BaCo2S3 in Cmcm | r2SCAN | electron band mass: 1.20 mₑ